Simulation summary

compound	space group	functional	remark	result
Ca6GeO8	#225	r2SCAN	-	total spin moment per formula unit 0.00 μB
Fe2PdNi	#123	PBEsol	-	net magnetisation 6.55 μB per formula unit
Ca5MgIr2O12	#1	PBEsol	another spin order may be lower	total magnetic moment per formula unit 6.0 Bohr magnetons
HfTiV2O8	Cm	LDA+U	another spin order may be lower	magnetic moment 2.00 μB/formula unit
Hg3Bi4Sb2	#2	r2SCAN+rVV10	-	net magnetic moment 0.00 μB/formula unit
CoNi3Pt4	#139	PBEsol	-	magnetic moment 5.54 μB/formula unit
Ba3SnN	#194	r2SCAN+rVV10	-	magnetic moment per formula unit 0.8 μB
Bi2CrRhO6	#146	r2SCAN+U	-	net moment per formula unit 3.0 μB